Simulation summary

1. MnPO4 (P-1): r²SCAN+U distance to the next valence band of its spin 0.47 eV
2. Li3CeNp2S6 (C2/m): DFT (r2SCAN) distance to the next valence band of its spin 0.29 eV, distance to the valence top of the other spin 2.23 eV
3. PuRbGe2Br8 (P-1): r²SCAN+rVV10 distance to the next valence band of its spin 0.13 eV, distance to the valence top of the other spin 0.93 eV
4. FeNaCsBr4 (P-1): r²SCAN+U+rVV10 distance to the next valence band of its spin 0.45 eV
5. CoMgP2O7 (P-1): r²SCAN+U distance to the next valence band of its spin 0.11 eV
6. Ba2PuO3 (Cmc21): DFT (r2SCAN) distance to the next valence band of its spin 0.00 eV
7. V2O4F (Cc): r²SCAN+U distance to the next valence band of its spin 0.02 eV
8. Cs2NiVS4 (C2/c): r²SCAN+rVV10 distance to the next valence band of its spin 0.00 eV
9. CrPbIO6 (P312): DFT (r2SCAN) distance to the next valence band of its spin 0.04 eV
10. FeBaKO3 (Cmce): r²SCAN+U distance to the next valence band of its spin 0.00 eV
11. NpY2Rb2O6 (C2/m): DFT (r2SCAN) distance to the next valence band of its spin 0.08 eV
12. MnCaP2O7 (P-1): r²SCAN+U distance to the next valence band of its spin 0.00 eV